tetragonal W2NiCu (I-4m2) | DFT (r2SCAN) | density ρ: 14.99 g/cc | ΔE vs. competing phases: 376 meV per atom | atomization energy per atom: 5.77 eV/atom | density of states at the Fermi level: 1.07 per eV per atom
CsSnI2Br perovskite (P4/mmm) | r²SCAN+rVV10 | band center ε_5p − E_VBM of occupied I states: -3.36 eV | Br 4p electron count per atom (filled states): 5.5 | band center ε_4p − E_VBM of occupied Br states: -3.76 eV
hexagonal La5Sn3Br (P63/mcm) | DFT (r2SCAN) | phonon cutoff frequency: 162 cm⁻¹ | DOS-weighted average phonon frequency ω_av: 92 cm⁻¹ | Debye temperature from the mean phonon frequency: 177 K | maximum phonon gap width Δω_max: 0 cm⁻¹ | zero-point vibrational energy: 17.1 meV per atom | specific isochoric heat capacity c_v at T = 298 K: 0.195 J/(g K)
rhombohedral LiPaCS (R-3m) | hybrid DFT (HSE06) | calculated energy band gap: 1.11 eV
monoclinic C6H8N4S (C2/c) | r²SCAN+rVV10 | m_h at 11° to the (001) plane normal: 6.2 mₑ | m_h* (11° from a): 10 mₑ | effective mass of holes in the b direction: 18 mₑ
tetragonal LaIr2B2C(100) slab (I4/mmm), 3.8 Å film | hybrid DFT (HSE06) (remark: doubtful) | density of states N(E) averaged over approximately E_F ± 0.2 eV: 0.435 states/eV per atom
CsAlSn4Ge (I-4m2) | DFT (r2SCAN) | volume per atom: 34.3 Å³ per atom
Tb4Bi3 (I-43d) | r²SCAN+rVV10 | distance between the nearest terbium and bismuth atoms: 3.14 Å
Ag2CdGeO4 (Pmn21) | DFT (r2SCAN) | formation energy from the elements: -1.04 eV/atom
Cr on 4H-SiC(0001) | r²SCAN with HSE06 band edges (remark: this method failed its lab check) | Schottky barrier height for electrons: 1.50 eV | Schottky barrier height for holes: 1.63 eV; vs expt.: Cr on SiC: Schottky barrier for electrons 1.2 eV (300 K, n-type, highest reported value)
orthorhombic Y5ScIn6 (Immm) | DFT (r2SCAN) | Y 4d electron count per atom (filled states): 2.2 | Y 4d-band center vs. E_F (occupied states): -2.07 eV | Sc 3d electron count per atom (filled states): 1.8 | Sc 3d-band center vs. E_F (occupied states): -1.56 eV | In 5s electron count per atom (filled states): 1.2 | In 5s-band center vs. E_F (occupied states): -5.99 eV
cubic HfCr4Al (F-43m) | DFT (r2SCAN) | net spin moment: 0.00 μB/atom